Computed values

Compound  Symmetry  Theory  Plasma frequency [eV]  Rms Fermi velocity [×10⁵ m/s]  Resistivity times mean free path [×10⁻¹⁶ Ω m²]
HfMoCr₄  F4̄3m  DFT (r2SCAN)  3.99  3.05  10.2